Simulation summary

Sc$_4$GeCBi [Cmcm] by r2SCAN → nearest-neighbour Sc–C distance 2.21 Å, nearest-neighbour Sc–Ge distance 2.92 Å, nearest-neighbour Sc–Bi distance 2.93 Å
YIr2GaSi [P4/nmm] by r2SCAN → nearest-neighbour Ir–Si distance 2.34 Å, nearest-neighbour Ir–Ga distance 2.54 Å, nearest-neighbour Y–Ir distance 3.09 Å
SrAg2NpBr8 [P-1] by r2SCAN+rVV10 → nearest-neighbour Ag–Br distance 2.60 Å, nearest-neighbour Np–Br distance 2.74 Å, nearest-neighbour Sr–Br distance 2.99 Å
InMn$_2$TlBr$_8$ [C2/m] by r2SCAN+U+rVV10 → nearest-neighbour Mn–Br distance 2.43 Å, nearest-neighbour In–Br distance 2.65 Å, nearest-neighbour Tl–Br distance 3.36 Å
RhMnSr$_2$O$_6$ [I4/m] by r2SCAN+U → nearest-neighbour Mn–O distance 1.90 Å, nearest-neighbour Rh–O distance 1.99 Å, nearest-neighbour Sr–O distance 2.55 Å
PdAlCrO6 [P42nm] by r2SCAN → nearest-neighbour Cr–O distance 1.86 Å, nearest-neighbour Al–O distance 1.88 Å, nearest-neighbour Pd–O distance 1.96 Å
ordered Ga$_{0.25}$Al$_{0.75}$ [I4/mmm] by r2SCAN → d$_{NN}$(Al–Al) 2.83 Å, nearest-neighbour Ga–Al distance 2.83 Å
ZnAu$_3$Sr$_4$ [Pmm2] by r2SCAN → nearest-neighbour Au–Zn distance 2.73 Å, d$_{NN}$(Au–Au) 2.95 Å, nearest-neighbour Sr–Au distance 3.25 Å
Ru$_2$V$_3$ [P4/mmm] by r2SCAN → d$_{NN}$(V–V) 2.55 Å, nearest-neighbour V–Ru distance 2.58 Å
Cu$_2$YGdO$_2$Te$_2$ [P4mm] by r2SCAN → nearest-neighbour Y–O distance 2.26 Å, nearest-neighbour Gd–O distance 2.29 Å, nearest-neighbour Cu–Te distance 2.65 Å
Li2SrMnCl8 [P-1] by r2SCAN+U+rVV10 → nearest-neighbour Mn–Cl distance 2.27 Å, nearest-neighbour Li–Cl distance 2.34 Å, nearest-neighbour Sr–Cl distance 2.86 Å
C14 Laves phase Mg$_2$Yb by r2SCAN → d$_{NN}$(Mg–Mg) 3.01 Å, nearest-neighbour Yb–Mg distance 3.55 Å